Magnéli phase Ti₄O₇ was studied in r2SCAN+DMFT at 600 K with no U on the anions, where its optical spectral weight ratio SW_DMFT/SW_band (0.5 eV cutoff) equals 68 %, its daylight transmittance of a 10 nm film of the metal from dynamical mean-field theory equals 90 %, its solar absorptance α_s of a planar surface (DMFT) equals 78.2 %, its DMFT absorption coefficient at 5000 nm equals 13.6 per μm, its R(5000 nm) from DMFT equals 70 % and its paramagnetic gap from the DMFT optics calculation equals 0.0 eV. As measured, Ti4O7 (phase not stated) has an optical gap of 0.25 eV (low-temperature phase, approximate, optical absorption onset).